Task: estimate the r2SCAN result for Co2Mn3S8 [C2/m].
Answer: elastic constant (C44) 18.1 GPa, elastic constant (C55) 20.3 GPa, elastic constant (C66) 58.8 GPa, elastic constant (C15) 1.0 GPa, elastic constant (C25) 3.9 GPa and elastic constant (C35) 2.5 GPa

Q: What does r2SCAN give for tetragonal Ti2IrPdCu2In2 [P-4m2]?
A: The elastic constant (C11) is 241 GPa, the elastic constant (C12) is 84.8 GPa, the elastic constant (C13) is 152 GPa, the elastic constant (C33) is 168 GPa, the elastic constant (C44) is 70.0 GPa and the elastic constant (C66) is 11.5 GPa.

Task: estimate the r2SCAN+rVV10 result for triclinic C12H19NOZn [P-1].
Answer: elastic constant (C45) 2.7 GPa, elastic constant (C46) -0.4 GPa and elastic constant (C56) 0.6 GPa

Task: estimate the r2SCAN result for orthorhombic LaRu2Al5 [Immm].
Answer: elastic constant (C44) 48.5 GPa, elastic constant (C55) 30.1 GPa and elastic constant (C66) 65.8 GPa

Q: What does r2SCAN give for monoclinic CuPdTeO6 [C2/c]?
A: The elastic constant (C11) is 279 GPa, the elastic constant (C12) is 119 GPa, the elastic constant (C13) is 81.0 GPa, the elastic constant (C22) is 324 GPa, the elastic constant (C23) is 78.1 GPa and the elastic constant (C33) is 172 GPa.

Q: What does r2SCAN give for Rh7Te [Fm-3m]?
A: The elastic constant (C11) is 369 GPa, the elastic constant (C12) is 188 GPa and the elastic constant (C44) is 143 GPa.

Task: estimate the r2SCAN+rVV10 result for monoclinic Ca6Te5 [C2/m].
Answer: elastic constant (C44) 27.8 GPa, elastic constant (C55) 29.0 GPa, elastic constant (C66) 22.9 GPa, elastic constant (C15) -7.7 GPa, elastic constant (C25) 6.6 GPa and elastic constant (C35) -0.1 GPa

Q: What does r2SCAN give for orthorhombic ZrNb3C4 [Cmmm]?
A: The elastic constant (C11) is 550 GPa, the elastic constant (C12) is 125 GPa, the elastic constant (C13) is 194 GPa, the elastic constant (C22) is 635 GPa, the elastic constant (C23) is 122 GPa and the elastic constant (C33) is 552 GPa.

Q: What does r2SCAN give for triclinic Co4Ni7Pt [P-1]?
A: The elastic constant (C11) is 404 GPa, the elastic constant (C12) is 159 GPa, the elastic constant (C13) is 113 GPa, the elastic constant (C22) is 376 GPa, the elastic constant (C23) is 132 GPa and the elastic constant (C33) is 417 GPa.

Q: What does r2SCAN+rVV10 and r2SCAN give for AlSb [F-43m]?
A: The elastic constant (C11) is 87.5 GPa, the elastic constant (C12) is 42.6 GPa and the elastic constant (C44) is 41.3 GPa.
As measured, it has a C11 of 89.4 GPa (ZnS type, single crystal, adiabatic), a C12 of 44.3 GPa (cubic ZnS structure) and a C44 of 41.5 GPa (300 K).

Task: estimate the r2SCAN+rVV10 result for rhombohedral Y2InP [R-3m].
Answer: elastic constant (C11) 120 GPa, elastic constant (C12) 33.6 GPa, elastic constant (C13) 45.6 GPa, elastic constant (C33) 107 GPa, elastic constant (C44) 50.1 GPa and elastic constant (C14) 25.9 GPa

Task: estimate the r2SCAN+rVV10 result for Ag2SnTe3 [Cc].
Answer: elastic constant (C11) 56.6 GPa, elastic constant (C12) 29.5 GPa, elastic constant (C13) 27.0 GPa, elastic constant (C22) 65.1 GPa, elastic constant (C23) 30.3 GPa and elastic constant (C33) 63.3 GPa